## InMgAs (R-3m)
r2SCAN+rVV10 results
mean Bader effective charge Q_B of Mg: 1.58 e
mean Bader effective charge Q_B of In: 0.39 e
mean Bader effective charge Q_B of As: -1.98 e

## C3H10HgI3N (P2_1/c)
r2SCAN+rVV10 results
energy separation ΔE to the next valence band: 0.00 eV

## Cu2HgGeS3Se (Cm)
hybrid DFT (HSE06) results
electron band mass: 0.13 m_e

## La2PN (P2/c)
DFT (r2SCAN) results
electron occupation of the 5d subshell per lanthanum atom: 1.8
mean energy of the filled lanthanum 5d states measured from the valence band edge: -2.32 eV
electron occupation of the 4f subshell per lanthanum atom: 0.2
mean energy of the filled lanthanum 4f states measured from the valence band edge: -1.46 eV
electron occupation of the 3p subshell per phosphorus atom: 3.9
mean energy of the filled phosphorus 3p states measured from the valence band edge: -1.41 eV

## La3YTe6 (R3), (0001) surface
r2SCAN+rVV10 results
surface energy: 0.34 J/m²

## Ga4AuTi5 (P4/mmm)
DFT (r2SCAN) results
elastic shear modulus: 74.5 GPa
E-modulus: 188 GPa
lateral contraction ratio ν: 0.26
theoretical density: 7.56 g cm⁻³
bulk modulus B: 130 GPa
universal anisotropy index A^U: 0.61

## NiWO4 (P21/c)
DFT (r2SCAN) results
E_f: -1.91 eV/atom
measured: NiWO4 (monoclinic, P2/c): formation enthalpy -1128.8 kJ/mol (298 K)

## Mo2N3 (Cm)
DFT (r2SCAN) results
R(450 nm): 43 %
R(550 nm): 44 %
R(633 nm): 45 %
R(650 nm): 45 %

## Ni2Mg2La (C2/m)
DFT (r2SCAN) results
second-order elastic constant C44: 44.1 GPa
second-order elastic constant C55: 27.2 GPa
second-order elastic constant C66: 19.8 GPa
second-order elastic constant C15: 3.5 GPa
second-order elastic constant C25: -7.5 GPa
second-order elastic constant C35: -6.0 GPa

## HI2 (C2/m)
r2SCAN+rVV10 results
H 1s partial density of states at the Fermi level per eV per H atom: 0.00
I 5p partial density of states at the Fermi level per eV per I atom: 0.25

## ScPSe3S (P-1)
r2SCAN+rVV10 results
mean Bader effective charge Q_B of Sc: 1.80 e
mean Bader effective charge Q_B of P: 0.83 e
mean Bader effective charge Q_B of Se: -0.60 e
mean Bader effective charge Q_B of S: -0.84 e

## Zr4SnN3 (P63/mmc)
DFT (r2SCAN) results
plasma energy: 4.25 eV
√⟨v_F²⟩: 5.33 ×10⁵ m/s
resistivity–mean free path product (ρλ): 15.3 ×10⁻¹⁶ Ω m²
lowest plasma frequency ω_p: 3.53 eV
maximum Drude plasma frequency: 4.56 eV
product of resistivity and electron mean free path along the most favourable axis: 13.1 ×10⁻¹⁶ Ω m²

## HfPbNa2Cl8 (P2/m)
r2SCAN+rVV10 results
principal EFG component V_zz at the Hf site: -4.29 ×10²¹ V/m²
asymmetry parameter η of the Hf EFG tensor: 0.30
abs(C_Q) for Hf: 349 MHz
frequency of the uppermost Hf NQR line: 74.2 MHz

## ZnPt2TiSr (I-4m2)
DFT (r2SCAN) results
abs. cross section per particle volume (small sphere in water, 400–700 nm): 14 μm²/μm³
abs. cross section per particle volume (small sphere in water, 700–1350 nm): 6.6 μm²/μm³

## ordered In0.75Ga0.25Sb (P-43m)
DFT (r2SCAN) results
E_f: -0.23 eV/atom

## ScAg7F12 (R-3)
DFT (r2SCAN) results
silver phonon band centre: 97 cm-1
scandium phonon band centre: 288 cm-1
fluorine phonon band centre: 206 cm-1

## (100) Hg2MgSe3 surface (Imm2)
r2SCAN+rVV10 results
surface energy: 0.41 J/m²

## LaBi2O4I (P4/mmm), (102) surface, ending in O over O and LaBi2I
DFT (r2SCAN) results
surface energy: 0.49 J/m²

## Ga3InPSb3 (Amm2), +3% biaxial strain in the (100) plane
rSCAN results
elastic strain energy: 17.06 meV per atom
mean in-plane normal stress in the tension-positive convention: 3.196 GPa

## (010) LuH2O2Cl surface (P2_1/m), 5.2 Å film
r2SCAN+D3(BJ)+SOC results
calculated min. direct gap: 4.904 eV

## ilmenite-type SnMgO3, at 600 K
DFT (r2SCAN) results
phonon frequency at 50% of cumulative κ_lat (grain size 100 nm): 94 cm-1
phonon frequency at 90% of cumulative κ_lat (grain size 100 nm): 288 cm-1

## AgNO2 (Imm2)
r2SCAN and r2SCAN+rVV10 results
electronic contribution to the dielectric constant: 4.15
refractive index n: 2.04
birefringence: 0.512
normal-incidence reflectance below the band gap: 0.117
electronic polarizability: 6.26 Å³ per formula unit
ω_LO,max: 1350 cm-1

## GaSb (F-43m), N hopping between interstitial positions, zinc-blende, q=-1
hybrid DFT (HSE06) results
remark: r2SCAN's barrier changed by -0.35 eV from the smaller supercell to the larger, so it may not be converged in the cell's size; The final single points moved r2SCAN's barrier by +0.31 eV, so it depends on the k-points, or on which electronic state a run finds
migration barrier for 3D diffusion: 1.27 eV

## K2HgSiSe4 (I-42m), on the lattice of K2HgGeSe4
HLE16 results
calculated min. direct gap: 2.505 eV